First-principles data

Task: estimate the r2SCAN with HSE06 band edges result for a C dopant on a P site (C_P) in BaP10 [Cmc21] (Wyckoff site 4a, (x, y, z) = (0, 0.45, 0.94), atomic chemical potentials minimizing the defect formation energy).
Answer: formation energy with Fermi level in mid gap 1.86 eV

Task: estimate the r2SCAN with HSE06 band edges result for Zr on In's site in In4Sn3O12 [P1] (site 1a at 0 0 0, in the growth that favours it most) (remark: further charges may be stable; Its formation energy is below zero at every Fermi level, so either the crystal takes up this defect in bulk, or a competing phase that would limit it isn't listed).
Answer: formation energy with Fermi level in mid gap -1.83 eV

Q: What does r2SCAN with HSE06 band edges give for H in an interstitial position (H_i) in Mo3Mg2O8 [P63mc] (at the chemical potential limit most favorable to the defect)?
A: The formation energy with Fermi level in mid gap is 0.83 eV.

Task: estimate the r2SCAN with HSE06 band edges result for N on S's site in YIn3S6 [P21/m] (site 2e at 0.96 0.25 0.1, in the growth that favours it most).
Answer: formation energy with Fermi level in mid gap 2.72 eV

Task: estimate the r2SCAN with HSE06 band edges result for a Cr dopant on a Zn site (Cr_Zn) in ordered ZnTe0.5S0.5 [Cm] (Wyckoff site 2a, (x, y, z) = (0, 0, 0), atomic chemical potentials minimizing the defect formation energy).
Answer: formation energy with Fermi level in mid gap 0.82 eV

Task: estimate the r2SCAN+rVV10 with HSE06 band edges result for an Au vacancy (V_Au) in AuCl [I41/amd] (chemical potential limit: equilibrium with host decomposition phases) (remark: further charges may be stable).
Answer: formation energy with Fermi level in mid gap -0.20 eV

Task: estimate the r2SCAN+rVV10 with HSE06 band edges result for a Mn dopant on a Mo site (Mn_Mo) in 2H-MoS2 (at the chemical potential limit most favorable to the defect).
Answer: formation energy with Fermi level in mid gap 1.58 eV

Q: What does r2SCAN with HSE06 band edges give for a N vacancy (V_N) in GaMg2SbN4 [Pmn21] (Wyckoff position 2a at (0, 0.34, 0.13), chemical potentials set by the host's decomposition phases) (remark: further charges may be stable)?
A: The formation energy with Fermi level in mid gap is 0.97 eV.

Q: What does r2SCAN with HSE06 band edges give for a Cd vacancy (V_Cd) in wurtz-stannite CdCu2SiS4 (at the chemical potential limit most favorable to the defect) (remark: further charges may be stable)?
A: The formation energy with Fermi level in mid gap is 0.45 eV.

Q: What does r2SCAN with HSE06 band edges give for a N vacancy (V_N) in wurtzite-derived Mg2SbN3 (8b lattice site, (x, y, z) = (0.16, 0.17, 0.39), host decomposition phases as chemical reservoirs) (remark: further charges may be stable)?
A: The formation energy with Fermi level in mid gap is 0.43 eV.

Q: What does r2SCAN+rVV10 with HSE06 band edges give for a F dopant on a S site (F_S) in InLaGeS4 [P21] (Wyckoff site 2a, (x, y, z) = (0.01, 0.26, 0.78), atomic chemical potentials minimizing the defect formation energy)?
A: The formation energy with Fermi level in mid gap is 1.07 eV.

Q: What does r2SCAN with HSE06 band edges give for Sn on Ba's site in Ruddlesden-Popper Ba2SnO4 [I4/mmm] (in the growth that favours it most)?
A: The formation energy with Fermi level in mid gap is 1.82 eV.

Q: What does r2SCAN with HSE06 band edges give for a Mg dopant on a Lu site (Mg_Lu) in M-type TaLuO4 [C2/c] (at the chemical potential limit most favorable to the defect)?
A: The formation energy with Fermi level in mid gap is 0.44 eV.

Task: estimate the r2SCAN with HSE06 band edges result for a Nd dopant on a Ca site (Nd_Ca) in orthorhombic CaKF3 [Pnma] (at the chemical potential limit most favorable to the defect).
Answer: formation energy with Fermi level in mid gap -1.95 eV

Q: What does r2SCAN with HSE06 band edges give for interstitial Mn in zinc-blende GeSi [F-43m] (in the growth that favours it most)?
A: The formation energy with Fermi level in mid gap is 2.50 eV.

Task: estimate the r2SCAN+rVV10 with HSE06 band edges result for Al on Sn's site in La3CuSnSe7 [P63] (in the growth that favours it most) (remark: further charges may be stable).
Answer: formation energy with Fermi level in mid gap -0.50 eV